* trigonal calcium digermanide (space group No. 164): revTPSS volume of the unit cell 68.67 Å³, number of atoms in the cell 3, volume per atom 22.89 Å³
* monoclinic IrRuSi₂ (space group No. 8): r2SCAN cell volume V 103.4 Å³, number of formula units Z 2
* monoclinic MgMnO₆V₂ (space group No. 8): r²SCAN+U cell volume 251.2 Å³, number of atoms in the cell 20
* CaMg4Y (space group P-6m2): PET-OMat-S (machine-learned potential) volume of the unit cell 323.4 Å³, number of formula units Z 2